Computed values

trigonal Ir2Al3 (space group P-3m1, no. 164); r²SCAN+rVV10; formation energy from the elements -0.81 eV atom⁻¹
monoclinic Ba6Y2Ga4O15 (space group P2/c, no. 13); r2SCAN; formation energy from the elements -2.89 eV atom⁻¹
tetragonal CuGa3P2Se2 (space group P-4m2, no. 115); r2SCAN; formation energy from the elements -0.54 eV atom⁻¹
monoclinic CsV3O8 (space group P21/m, no. 11); r²SCAN+U; formation energy from the elements -2.39 eV atom⁻¹